MACE-MPA-0+D3(BJ) (machine-learned potential) run on AlInGa4Sb6 (space group Cm) finished: unit cell volume = 711.6 Å³, number of atoms in the cell = 24
MACE-MPA-0 (machine-learned potential) run on Bi2S3 (space group R-3c) finished: unit cell volume (hexagonal axes) = 851.5 Å³, number of formula units Z = 6
r²SCAN run on Ag1 Au3 In2 Sn3 (space group P3m1) finished: volume of the unit cell = 212.4 Å³, number of atoms in the cell = 9
PET-OMAD-S (machine-learned potential) run on Na1 O4 S1 (space group P-1) finished: unit-cell volume (12 atoms) = 157.2 Å³
PBEsol run on tetragonal PdO (space group P42/mmc) finished: cell volume V (4 atoms) = 49.16 Å³
GFN1-xTB (tight binding) run on brookite (titanium(IV) oxide) finished: unit cell volume = 230.4 Å³, number of formula units Z = 8, volume per atom = 9.602 Å³
MEAM (force field) run on aluminium nitride (space group R3m) finished: conventional cell volume (hexagonal axes) = 312.4 Å³, number of formula units Z = 15
r²SCAN run on C6 Hf2 Nb1 Ta3 (space group P3m1) finished: volume of the unit cell = 138.5 Å³, number of formula units Z = 1
r²SCAN run on N2 W1 Zn1 (space group P6_3/mmc) finished: unit cell volume (8 atoms) = 91.52 Å³
GFN1-xTB (tight binding) run on Al3 Bi1 Ga1 P3 (space group R3m) finished: volume of the unit cell (hexagonal axes, Z = 3) = 598.2 Å³
r2SCAN+U run on Ba4CeMn3O12 (space group R-3m) finished: conventional cell volume (hexagonal axes) = 842.4 Å³, number of atoms in the cell = 60
PBEsol run on Au1 Li1 Sb1 (space group P4/nmm) finished: unit cell volume (6 atoms) = 131.8 Å³
r²SCAN run on Al2 C1 N1 Ta4 (space group P-3m1) finished: cell volume = 111.9 Å³, number of formula units Z = 1
mBEEF run on Al2 Ga1 In1 N4 (space group I-42m) finished: conventional cell volume = 188.0 Å³, number of formula units Z = 2
r²SCAN run on FrRbRaSrBi2 (space group Pmc21) finished: unit cell volume (12 atoms) = 592.2 Å³
r²SCAN run on Cd4 Ge3 Si1 Sr4 (space group I4mm) finished: volume of the unit cell (24 atoms) = 628.5 Å³
PBEsol run on Fe1 Rh2 Sc3 (space group P4/mmm) finished: cell volume V = 93.40 Å³, number of formula units Z = 1
r²SCAN run on Mg1 Se4 Tl2 (space group P-42m) finished: unit-cell volume = 208.4 Å³, number of formula units Z = 1, volume per atom = 29.77 Å³
PBE run on Al2 In1 N3 (space group R3) finished: unit-cell volume (hexagonal axes) = 443.0 Å³, number of atoms in the cell = 36, volume per atom = 12.31 Å³
PBEsol run on O6 Pb2 Sn1 Ti1 (space group R3m) finished: cell volume V (hexagonal axes) = 389.3 Å³, number of atoms in the cell = 30
r2SCAN+D3(BJ) run on C20H8O2 (space group P2_1/c) finished: unit cell volume (Z = 2) = 568.4 Å³, volume per atom = 9.474 Å³
r²SCAN run on C3 Nb2 Zr2 (space group C2/m) finished: cell volume = 193.2 Å³, number of formula units Z = 2
r²SCAN run on Ni1 V1 (space group Pm-3m) finished: unit-cell volume = 24.75 Å³, number of formula units Z = 1
r²SCAN run on Cu1 Pt2 Sn1 (space group P4/mmm) finished: unit cell volume = 62.20 Å³, number of atoms in the cell = 4
PBEsol run on In4PAs2Sb (space group Cm) finished: volume of the conventional unit cell = 464.3 Å³, number of formula units Z = 2
HSE06 run on Ac1 O6 Sc1 Te1 (space group P312) finished: unit-cell volume (9 atoms) = 132.0 Å³, volume per atom = 14.67 Å³
r²SCAN run on Na4Ta5W4H12 (space group I4/mmm) finished: unit cell volume = 548.0 Å³, number of formula units Z = 2, volume per atom = 10.96 Å³
r²SCAN run on Nb2WCN2 (space group Amm2) finished: unit-cell volume = 129.4 Å³, number of formula units Z = 2, volume per atom = 10.79 Å³
r²SCAN run on Rb5TaCu2P4 (space group P-1) finished: unit cell volume = 706.3 Å³, number of formula units Z = 2, volume per atom = 29.43 Å³
r2SCAN+rVV10 run on Ga2 S5 Ti1 (space group Pnma) finished: cell volume V (32 atoms) = 670.4 Å³
rVV10 run on CuF3 (space group C2/m) finished: cell volume = 200.7 Å³, number of formula units Z = 4
r²SCAN run on C1 N1 Nb1 V1 (space group I4_1md) finished: cell volume V = 160.5 Å³, number of atoms in the cell = 16